Simulation summary

Compound  Space group  Method  Result
Ru2RhAl3  P4/mmm  r2SCAN  unscreened plasma energy of free electrons 6.45 eV; least unscreened plasma energy over polarisations 5.87 eV; lowest plasmon 20.89 eV; plasmonic quality −ε1/ε2 at 633 nm 0.16; sunlight absorbed by an opaque piece 39 %; daylight through a 10 nm film 45 %
C8H12O2  P-1  r²SCAN+rVV10  electron mass (at 3° from b) 2.6 m_e; electron mass (at 5° from a) 45 m_e